According to r2SCAN+rVV10 with HSE06 band edges, R-3m KPrTe2(0001) on R-3c Al2O3(0001) (remark: 4f levels left out) has an E_v(film) - E_v(substrate) of 3.01 eV and an E_c(film) - E_c(substrate) of -3.58 eV.

According to r2SCAN, the complex formed by C replacing O and an O vacancy defect in monoclinic ZrO2 has a lowest obtained energy ΔE_min at 3.6 Å defect spacing and charge 0, measured from the closest-pair configuration of 0.99 eV, a lowest obtained energy ΔE_min at 4.04 Å defect spacing and charge 0, measured from the closest-pair configuration of 0.58 eV, a lowest obtained energy ΔE_min at 4.05 Å defect spacing and charge 0, measured from the closest-pair configuration of 0.87 eV, a lowest obtained energy ΔE_min at 4.2 Å defect spacing and charge 0, measured from the closest-pair configuration of 0.87 eV, a lowest obtained energy ΔE_min at 4.3 Å defect spacing and charge 0, measured from the closest-pair configuration of 0.54 eV and a lowest obtained energy ΔE_min at 4.64 Å defect spacing and charge 0, measured from the closest-pair configuration of 0.98 eV.

According to PBEsol, Au2Cu2Sn in I4mm has a density of electronic states g(E) within roughly 0.2 eV on either side of the Fermi level of 0.244 states/eV per atom.

At the PET-MAD-S 1.6 (machine-learned potential) level, M'-type YTaO4 (applied [010]–[100] shear of +1.5%) shows a min. optical phonon freq. at Γ (imag. as negative) of 119.1 1/cm.

At the r2SCAN+rVV10 level, C3H18ClLaNO13P3 in Cc shows a formation energy relative to the convex hull of 104 meV per atom, a cohesive energy of 4.37 eV atom⁻¹ and a volumetric mass density of 2.38 g/cc.

According to r2SCAN, C7H15NO4 in P21 has an E_g (r2SCAN, no SOC) of 5.86 eV.

According to r2SCAN, Sc2FeSnSi in C2/m has a magnetic moment per atom of 0.0 μB per atom.

At the HSE06 level, chalcopyrite CuInTe2 shows a theoretical E_g of 1.0 eV. In the lab, it shows a band gap of 0.94 eV (chalcopyrite, single crystal, 1.1e+17 carriers per cm³, 300 K, p-type, as-grown with slight In excess, optical absorption).

According to r2SCAN+rVV10, Cs3Na2Sb4 in C2/m has a Fermi-level density of states g(E_F) in the presence of SOC of 0.16 per eV per atom.

At the r2SCAN level, Co3Pt2Ga8 in Cmmm shows a net magnetization of 0.002 T and a degree of spin polarisation at the Fermi energy of -16 %.

According to r2SCAN, AgScSnS3 in Pnma has an energy separation between the two highest valence bands of 0.03 eV.

According to HSE06+SOC, negative charge carriers (e⁻) in InBr3 in C2/m has a thermoelectric power (TEP) at 600 K with doping of 1e+18 per cubic centimetre of -529 uV/K, a thermoelectric power (TEP) at 600 K with doping of 1e+19 per cubic centimetre of -338 uV/K, a thermoelectric power (TEP) at 600 K with doping of 1e+20 per cubic centimetre of -192 uV/K and a thermoelectric power (TEP) at 600 K with doping of 1e+21 per cubic centimetre of -86 uV/K.

According to PBEsol, GaAl2B2N5 in Imm2 has a S-wave velocity of the polycrystalline material of 6.241 km/s and a Debye temperature Θ_D from the average sound velocity of 1004 K.

At the PBEsol level, Pd3NiSi2 in P-4m2 shows a formation energy from the elements of -0.6 eV atom⁻¹.

According to vdW-DF3-opt1, SrIrNi in Imma has an average volume per atom of 17 Å³ per atom.

At the HSE06+SOC level, negative charge carriers (e⁻) in NaLi3Si6 in Pnma shows a thermoelectric power (TEP) at 900 K with doping of 1e+19 per cubic centimetre of -195 uV/K, a thermoelectric power (TEP) at 900 K with doping of 1e+20 per cubic centimetre of -300 uV/K and a thermoelectric power (TEP) at 900 K with doping of 1e+21 per cubic centimetre of -122 uV/K.

According to PBEsol, Cd4ZnSTe4 in R3m (under biaxial strain of -1.5% in the (11-20) plane, other dimensions fixed) has a min. optical phonon freq. at Γ (imag. as negative) of 20.00 1/cm.

According to r2SCAN+rVV10 with HSE06 band edges, a Hg vacancy defect in HgZnTe2 in P-4m2 (Δμ at the growth limit of lowest defect ΔH_f) (remark: further charges may be stable) has a midgap formation energy of 0.67 eV.

According to r2SCAN, Ba2ZnAl4Ge3 in P-4m2 has a formation energy from the elements of -0.4 eV atom⁻¹.

At the HSE06+SOC level, holes in tetragonal CsN3 in I4/mcm shows a maximum S²σ/τ at 300 K of 23 ×10¹⁰ W/(m K² s), a maximum S²σ/τ at 600 K of 27 ×10¹⁰ W/(m K² s) and a maximum S²σ/τ at 900 K of 25 ×10¹⁰ W/(m K² s).

According to r2SCAN, PbZrS3 in Pnma has a compression modulus of 32 GPa.

According to r2SCAN, Eu2Mg(BO3)2 in C2/m has an occupation n_5d per Eu atom of 0.8, a DOS-weighted average of E − E_VBM over occupied Eu 5d states of -6.92 eV, an occupation n_4f per Eu atom of 7.0, a DOS-weighted average of E − E_VBM over occupied Eu 4f states of -0.24 eV, an occupation n_2p per B atom of 1.0 and a DOS-weighted average of E − E_VBM over occupied B 2p states of -8.58 eV.

According to r2SCAN, Sr2Ag2Al3 in C2/m has an average Bader volume of Sr of 21.4 Å3, an average Bader volume of Ag of 30.5 Å3 and an average Bader volume of Al of 21.5 Å3.

According to PBEsol, LuInF4 in C2/c has a min. optical phonon freq. at Γ (imag. as negative) of 35.48 1/cm, a ⟨ε_∞⟩ of 3.029 and a static refractive index n(0) averaged over directions of 1.740.